With PBEsol+DMFT, we obtain for TiIrCuIn (F4̄3m, No. 216) ((111) in-plane biaxial strain of -1.6%) a Sommerfeld coefficient γ of 8.376 mJ/(mol K²).

With PBEsol+DMFT, we obtain for MnCo₂Ga₈ (Cmmm, No. 65) a Sommerfeld coefficient γ of 28.75 mJ/(mol K²).

Calculations on La₂Co₂GeSi (P4mm, No. 99) with PBEsol+DMFT yield a Sommerfeld coefficient γ of 26.268 mJ/(mol K²).

Calculations on CaZrCo₂ (P4/mmm, No. 123) with PBEsol+DMFT yield a Sommerfeld coefficient γ of 13.352 mJ/(mol K²).

Calculations on TaNi₇ (C2/m, No. 12) with PBEsol+DMFT yield a Sommerfeld coefficient γ of 35.040 mJ/(mol K²).

With PBEsol+DMFT, we obtain for LaRh2In3 (P6/mmm) a Sommerfeld coefficient γ of 10.674 mJ/(mol K²).

As measured, Ti (P63/mmc) has a Sommerfeld coefficient of 3.3 mJ/(mol K²) (α, A3). With PBEsol+DMFT, we obtain for alpha-Ti (P63/mmc) a Sommerfeld coefficient γ of 2.594 mJ/(mol K²).

Calculations on HfRh₂Ga (I4/mmm, No. 139) with PBEsol+DMFT yield a Sommerfeld coefficient γ of 6.432 mJ/(mol K²).

With PBEsol+DMFT, we obtain for Co₂Au₃In₂Bi (Pmm2, No. 25) a Sommerfeld coefficient γ of 75.184 mJ/(mol K²).

Calculations on Ti5MoAl2C4 (P-3m1) with PBEsol+DMFT yield a Sommerfeld coefficient γ of 10.04 mJ/(mol K²).

Calculations on Co5Ni3Pt2 (Amm2) with PBEsol+DMFT yield a Sommerfeld coefficient γ of 190.1 mJ/(mol K²).

With PBEsol+DMFT, we obtain for Rh₃In (I4/mmm, No. 139) a Sommerfeld coefficient γ of 9.948 mJ/(mol K²).

Calculations on L12 CrCo₃ (Pm3̄m, No. 221) with PBEsol+DMFT yield a Sommerfeld coefficient γ of 24.172 mJ/(mol K²).

With PBEsol+DMFT, we obtain for HfW₂TiO₈ (Cmmm, No. 65) a Sommerfeld coefficient γ of 8.53 mJ/(mol K²).

With PBEsol+DMFT, we obtain for ZrPdSn (P6₃mc, No. 186) a Sommerfeld coefficient γ of 2.034 mJ/(mol K²).

With PBEsol+DMFT, we obtain for the (10-10) surface of ScPdP (P-62m) (5.7 Å film) a Sommerfeld coefficient γ of 3.429 mJ/(mol K²).

With PBEsol+DMFT, we obtain for a 2D form of HfTiV₂Se₈ (C2/m, No. 12) (layer count 2) a Sommerfeld coefficient γ of 52.70 mJ/(mol K²).

Calculations on NiTlSe (C2/m, No. 12) with PBEsol+DMFT yield a Sommerfeld coefficient γ of 2.625 mJ/(mol K²).

Calculations on Ti₂WAl (P4/mmm, No. 123) with PBEsol+DMFT yield a Sommerfeld coefficient γ of 5.804 mJ/(mol K²).

With PBEsol+DMFT, we obtain for a (1 0 1)-oriented Sr₂YCu₃O₆ surface (P4/mmm, No. 123) (thickness t = 3.6 Å) (remark: doubtful: the result may have an error that comes from the set-up or the analysis) a Sommerfeld coefficient γ of 85.30 mJ/(mol K²).

With PBEsol+DMFT, we obtain for Ti₄C₃O (Cmmm, No. 65) a Sommerfeld coefficient γ of 5.984 mJ/(mol K²).

Calculations on Nb₂PtAl₃ (P3m1, No. 156) with PBEsol+DMFT yield a Sommerfeld coefficient γ of 10.992 mJ/(mol K²).

Calculations on MoFe₂Al (Fm3̄m, No. 225) with PBEsol+DMFT (remark: not the ground state) yield a Sommerfeld coefficient γ of 27.288 mJ/(mol K²).

Calculations on TiFe₄In (F4̄3m, No. 216) with PBEsol+DMFT yield a Sommerfeld coefficient γ of 84.36 mJ/(mol K²).